First-principles data

formula, symmetry, theory, remark, result
Rb2WO4, Cmcm, DFT (PBE), -, total spin moment per formula unit 0.00 μB
FePtNi2, F222, r²SCAN+rVV10, another spin order may be lower, net moment per formula unit 4.99 μB